Simulation summary

[DFT-r2SCAN] Li2CaGdF8 in I-4: magnetisation = 0.48 T, spin polarisation at Fermi level = 100 %
[DFT-r2SCAN] SrPt2InSn in P2_1/m: permittivity at 633 nm (ε1) = -11, permittivity at 633 nm (ε2) = 15
[DFT-PBEsol] TiPt5P in P4/mmm, titanium-site zirconium (Zr_Ti), 1 in every 4 substituted: density of states within about 0.4 eV of the Fermi level = 0.567 states/eV per atom
[DFT-r2SCAN] SiO2 in P1: electrons per atom (filled shells, Si 3p) = 0.9, band centre from the valence band top (filled shells, Si 3p) = -4.56 eV, electrons per atom (filled shells, O 2p) = 5.2, band centre from the valence band top (filled shells, O 2p) = -2.68 eV
[r2SCAN with hybrid band edges] 4H-SiC covered by amorphous In0.8Nb0.2O1.7 (remark: a learned potential made the glass): hole barrier = 2.227 eV
[DFT-r2SCAN] Sc10RuZn3 in P6_3/mmc: mean Bader basin volume (Sc) = 15.7 Å³, mean Bader basin volume (Ru) = 35.6 Å³, mean Bader basin volume (Zn) = 30.2 Å³
[DFT-r2SCAN] ScHfSb in P4/nmm: resistivity from phonons at 300 K (in the basal plane) = 34.12 μΩ cm, resistivity from phonons at 300 K (along c) = 113.0 μΩ cm, electron-phonon coupling constant λ = 0.416, electrons' mean free path at 300 K = 4.023 nm
[r2SCAN+rVV10] CaMgSb in I4/mmm: volume = 26 Å³ per atom